Simulation summary

Calculations on MoSi2-type FeAl2 [I4/mmm] with r²SCAN yield a shear modulus of 120 GPa and an E of 274 GPa. With r²SCAN, we obtain for AgRhS2 [P21/m] a conduction-band effective mass normal to the (001) plane of 0.28 m0, an electron effective mass along [010] of 0.33 m0 and an effective electron mass in the a direction of 0.37 m0. Calculations on La4PdZn3 [P4/mmm] with r²SCAN yield an imaginary part of the dielectric constant due to interband transitions at 3 eV of 8.6 and an imaginary part of the dielectric constant due to interband transitions at 5 eV of 8.4. With r2SCAN+rVV10, we obtain for the (1 0 5) facet of Y2CoC [Immm] (Y termination above CoC) an on-site magnetic moment μ of the outermost Co atoms of 0.51 μB. Calculations on TiMn2Ga5 [I4/mmm] with PET-OMat-S (machine-learned potential) yield an elastic constant C44 of 61.71 GPa, a Hill-averaged Poisson ratio of 0.267, a speed of sound (longitudinal, polycrystalline) of 5.088 km s⁻¹, a transverse acoustic velocity v_T in polycrystalline form of 2.868 km s⁻¹ and a θ_D from elastic constants of 388.2 K. Calculations on ScHfRuPt [F-43m] with PBEsol yield a lowest ω_opt(Γ) (< 0 if imaginary) of 114.6 cm⁻¹. With SevenNet-0 (machine-learned potential), we obtain for CsVCl6 [C2/m] a G_VRH of 2.10 GPa, a Hill-averaged Young's modulus of 5.89 GPa, a total-energy difference E − E_R-3m of -5.76 meV/atom, a Hill-averaged Poisson ratio of 0.401, a speed of sound (longitudinal, polycrystalline) of 2.239 km s⁻¹ and a transverse acoustic velocity v_T in polycrystalline form of 0.909 km s⁻¹. Calculations on BaCaCo2F8 [P-1] with r2SCAN+U yield an elastic stiffness constant C45 of -6.8 GPa, an elastic stiffness constant C46 of 3.2 GPa and an elastic stiffness constant C56 of -11.0 GPa. With HSE06, we obtain for Sr2Ti6O11N2 [Cm] a calculated minimum vertical gap between the valence and conduction bands of 3.57 eV and a calculated E_gap with SO coupling of 3.11 eV. Calculations on Zr4Ir7Ga6 [Im-3m] with r²SCAN yield an Ir–Ga nearest-neighbor distance of 2.52 Å and a Zr–Ir nearest-neighbor distance of 2.89 Å. Calculations on positive charge carriers (holes) in Sn3TeS8 [R-3m] with r2SCAN + SOC (remark: The undoped crystal's own electrons and holes change the coefficient by 10 μV/K or more up to 10¹⁹ per cm³ at 600 K and up to 10¹⁹ at 900 K, and the second set's often at heavier doping and lower temperature too. Those values, of which some even have their sign reversed, hang on the gap, and on giving electrons and holes the same relaxation time. r2SCAN usually makes a gap too narrow. HSE06 gives these bands a gap of 0.96 eV) yield a peak relaxation-time-normalized power factor at room temperature of 23 ×10¹⁰ W/(m K² s), a peak relaxation-time-normalized power factor at 600 K of 40 ×10¹⁰ W/(m K² s) and a peak relaxation-time-normalized power factor at 900 K of 49 ×10¹⁰ W/(m K² s). Calculations on BaPdV2O8 [P-3] with HSE06 yield a calculated minimum vertical gap between the valence and conduction bands of 3.45 eV and a calculated E_gap with SO coupling of 3.33 eV. With r²SCAN, we obtain for CsBa6Zr7O21 [P2/m] (remark: the magnetic order is undecided) a total magnetic moment per atom of 0.03 μB/atom. With r²SCAN, we obtain for LaSc(PO4)2 [P-3m1] a bulk elastic modulus of 120 GPa. Calculations on Rh6NiAl5 [Cmmm] with PBEsol+DMFT yield a maximum PM-phase persistent d-shell moment of 0.690 μB and a maximum equal-time d-shell moment of 1.131 μB. With r²SCAN, we obtain for NdBi2O4Cl [P4/mmm] (T = 600 K) a frequency ω at which the normalized cumulative κ_L reaches 50% of 62 cm⁻¹ and a frequency ω at which the normalized cumulative κ_L reaches 90% of 324 cm⁻¹.